First-principles data

## thermessaite (K2Al(SO4)F3)
DFT (r2SCAN) results
vibrational free energy at 50 K: 74 meV/atom
vibrational free energy at 100 K: 72 meV/atom
vibrational free energy at 200 K: 61 meV/atom
vibrational free energy at 298 K: 42 meV/atom
vibrational free energy at 600 K: -49 meV/atom
vibrational free energy at 1000 K: -224 meV/atom

## monoclinic Ho2HgO4 (holmium mercury oxide) (#12)
DFT (r2SCAN) results
vibrational free energy at 50 K: 54 meV/atom
vibrational free energy at 100 K: 51 meV/atom
vibrational free energy at 200 K: 37 meV/atom
vibrational free energy at 298 K: 15 meV/atom
vibrational free energy at 600 K: -91 meV/atom
vibrational free energy at 1000 K: -288 meV/atom

## triclinic CaNbF6 (calcium niobium fluoride) (#2)
DFT (r2SCAN) results
vibrational free energy at 50 K: 44 meV/atom
vibrational free energy at 100 K: 40 meV/atom
vibrational free energy at 200 K: 23 meV/atom
vibrational free energy at 600 K: -126 meV/atom
vibrational free energy at 1000 K: -345 meV/atom

## trigonal CsNO2 (#152)
DFT (r2SCAN) results
vibrational free energy at 50 K: 65 meV/atom
vibrational free energy at 100 K: 58 meV/atom
vibrational free energy at 200 K: 33 meV/atom
vibrational free energy at 298 K: 0.0 meV/atom
vibrational free energy at 600 K: -140 meV/atom
vibrational free energy at 1000 K: -378 meV/atom

## cubic MnSc2Se4 (manganese scandium selenide) (#227)
DFT (r2SCAN) results
vibrational free energy at 50 K: 29 meV/atom
vibrational free energy at 100 K: 25 meV/atom
vibrational free energy at 200 K: 5 meV/atom
vibrational free energy at 298 K: -26 meV/atom
vibrational free energy at 600 K: -165 meV/atom
vibrational free energy at 1000 K: -408 meV/atom

## tetragonal Ca3MgTe4 (calcium magnesium telluride) (#123)
r²SCAN+rVV10 results
vibrational free energy at 50 K: 22 meV/atom
vibrational free energy at 100 K: 16 meV/atom
vibrational free energy at 200 K: -10 meV/atom
vibrational free energy at 298 K: -48 meV/atom
vibrational free energy at 600 K: -206 meV/atom
vibrational free energy at 1000 K: -477 meV/atom

## orthorhombic KGa(SeO3)2 (#62)
DFT (r2SCAN) results
vibrational free energy at 50 K: 65 meV/atom
vibrational free energy at 100 K: 63 meV/atom
vibrational free energy at 200 K: 51 meV/atom
vibrational free energy at 298 K: 32 meV/atom
vibrational free energy at 600 K: -62 meV/atom
vibrational free energy at 1000 K: -243 meV/atom

## orthorhombic Cd2BeO3 (cadmium beryllium oxide) (#36)
DFT (r2SCAN) results
vibrational free energy at 50 K: 67 meV/atom
vibrational free energy at 100 K: 64 meV/atom
vibrational free energy at 200 K: 53 meV/atom
vibrational free energy at 298 K: 34 meV/atom
vibrational free energy at 600 K: -58 meV/atom
vibrational free energy at 1000 K: -236 meV/atom

## ScSbSe3 (P21/m)
r²SCAN+rVV10 results
vibrational free energy at 50 K: 25 meV/atom
vibrational free energy at 100 K: 20 meV/atom
vibrational free energy at 200 K: -2 meV/atom
vibrational free energy at 298 K: -36 meV/atom
vibrational free energy at 600 K: -184 meV/atom
vibrational free energy at 1000 K: -440 meV/atom

## cubic ZnCoAl4O8 (zinc cobalt aluminum oxide) (#216)
r²SCAN+U results
vibrational free energy at 50 K: 84 meV/atom
vibrational free energy at 100 K: 83 meV/atom
vibrational free energy at 200 K: 79 meV/atom
vibrational free energy at 298 K: 69 meV/atom
vibrational free energy at 600 K: 5 meV/atom
vibrational free energy at 1000 K: -133 meV/atom

## rhombohedral SrSn4(PO4)6 (#148)
DFT (r2SCAN) results
vibrational free energy at 50 K: 92 meV/atom
vibrational free energy at 100 K: 91 meV/atom
vibrational free energy at 200 K: 82 meV/atom
vibrational free energy at 298 K: 68 meV/atom
vibrational free energy at 600 K: -7 meV/atom
vibrational free energy at 1000 K: -157 meV/atom

## hexagonal AgCoS2 (silver cobalt sulfide) (#194)
DFT (r2SCAN) results
vibrational free energy at 50 K: 45 meV/atom
vibrational free energy at 100 K: 42 meV/atom
vibrational free energy at 200 K: 26 meV/atom
vibrational free energy at 298 K: 2 meV/atom
vibrational free energy at 600 K: -114 meV/atom
vibrational free energy at 1000 K: -324 meV/atom

## Na3SmBr6 (R-3)
r²SCAN+rVV10 results
vibrational free energy at 50 K: 18 meV/atom
vibrational free energy at 100 K: 11 meV/atom
vibrational free energy at 200 K: -19 meV/atom
vibrational free energy at 298 K: -61 meV/atom
vibrational free energy at 600 K: -233 meV/atom
vibrational free energy at 1000 K: -521 meV/atom

## cubic Co5MnSe8 (cobalt manganese selenide) (#216)
DFT (r2SCAN) results
vibrational free energy at 50 K: 36 meV/atom
vibrational free energy at 100 K: 33 meV/atom
vibrational free energy at 200 K: 18 meV/atom
vibrational free energy at 298 K: -8 meV/atom
vibrational free energy at 600 K: -129 meV/atom
vibrational free energy at 1000 K: -349 meV/atom

## tetragonal GdPt2Si2 (gadolinium platinum silicide) (#129)
DFT (r2SCAN) results
vibrational free energy at 50 K: 33 meV/atom
vibrational free energy at 100 K: 29 meV/atom
vibrational free energy at 200 K: 8 meV/atom
vibrational free energy at 298 K: -23 meV/atom
vibrational free energy at 600 K: -159 meV/atom
vibrational free energy at 1000 K: -399 meV/atom

## galena (PbS)
r²SCAN+rVV10 results
vibrational free energy at 50 K: 19 meV/atom
vibrational free energy at 100 K: 11 meV/atom
vibrational free energy at 200 K: -18 meV/atom
vibrational free energy at 298 K: -60 meV/atom
vibrational free energy at 600 K: -230 meV/atom
vibrational free energy at 1000 K: -517 meV/atom